Calculated properties

AgBC4P2N2 in Cmm2 / MS0 / volume of the unit cell (Z = 2) 449.6 Å³
LaAgO2 in #194 / PET-MAD-S 1.6+D3(BJ) (machine-learned potential) / cell volume V 152.6 Å³ / number of formula units Z 2